First-principles data

Ti2V5W5 in P3m1 by r²SCAN => unit cell volume (12 atoms) 179.5 Å³